DFT results

LaIrGeO (P4/nmm) | hybrid DFT (HSE06) | calculated E<sub>gap</sub> with SO coupling 0.00 eV
ordered Hf<sub>0.8</sub>Zr<sub>0.2</sub>N (I4/m) | DFT (r2SCAN) | calculated E<sub>gap</sub> with SO coupling 0.00 eV
BiNiSe (bismuth nickel selenide) (Pmn2<sub>1</sub>) | DFT (r2SCAN) | calculated E<sub>gap</sub> with SO coupling 0.00 eV
LaInGe (P3m1) | hybrid DFT (HSE06) | calculated E<sub>gap</sub> with SO coupling 0.00 eV
Fe2MnSn (I4mm) | DFT (r2SCAN) | calculated E<sub>gap</sub> with SO coupling 0.00 eV
ordered Mg<sub>2</sub>IrSn<sub>0.5</sub>Si<sub>0.5</sub> (P-6m2) | DFT (r2SCAN) | calculated E<sub>gap</sub> with SO coupling 0.00 eV
VAu<sub>6</sub>Zn intermetallic (P4/mmm) | DFT (r2SCAN) | calculated E<sub>gap</sub> with SO coupling 0.00 eV
GaSbTe<sub>2</sub> (R-3m) | r2SCAN+rVV10 | calculated E<sub>gap</sub> with SO coupling 0.00 eV